Simulation summary

MnNbGe (space group I4/mmm) was studied in r2SCAN, where its site moments (Nb) equals -0.07 μB, its site moments (Mn) equals 2.68 μB and its site moments (Ge) equals -0.05 μB.